formula	symmetry	method	result
CaZn3Au4	No. 123	BEEF-vdW	unit cell volume (8 atoms) 150.6 Å³
KCaSbCl6	No. 149	r²SCAN	unit cell volume 285.2 Å³; number of formula units Z 1; volume per atom 31.69 Å³
Ca2TiVO6	No. 12	r²SCAN+U	unit cell volume (20 atoms) 220.2 Å³
PdGeS	Pca21	r²SCAN	unit cell volume (12 atoms) 207.1 Å³
ZnAl4	No. 166	r²SCAN	unit cell volume (hexagonal axes, 15 atoms) 235.1 Å³
Zr2Si3	No. 59	r²SCAN	unit cell volume 171.3 Å³; number of formula units Z 2
In4ClSe2S	No. 8	GGA-PBE	unit cell volume (16 atoms) 466.2 Å³; volume per atom 29.14 Å³
cubic nitrogen(IV) oxide	No. 204	BEEF-vdW	unit cell volume 520.5 Å³; number of formula units Z 12; volume per atom 14.46 Å³
Co4Cr16O39	No. 25	r²SCAN+U	unit cell volume 560.5 Å³; number of formula units Z 1
NiCuAl2	No. 123	GGA-PBEsol	unit cell volume (Z = 1) 48.99 Å³; volume per atom 12.25 Å³
AgCuSe2	No. 12	r²SCAN+rVV10	unit cell volume (8 atoms) 159.4 Å³
Cd5ZnS3Se3	P3m1	Stillinger-Weber (force field)	unit cell volume (Z = 1) 304.7 Å³